| compound | space group | functional | remark | result |
|---|---|---|---|---|
| BaCu2O2 | I41/amd | r²SCAN | - | unit-cell volume 329.4 Å³; number of atoms in the cell 20 |
| La2Pd4Sn3Si | P-4m2 | r2SCAN+SOC | - | unit-cell volume 217.2 Å³; number of formula units Z 1 |
| In2GaScO6 | P1 | PBEsol | doubtful: it relaxed to a cell whose proportions differ from the given one's by over 8% | unit-cell volume (10 atoms) 124.6 Å³ |
| TiSi4TaC6 | P3m1 | r2SCAN+SOC | - | unit-cell volume (Z = 1) 137.2 Å³ |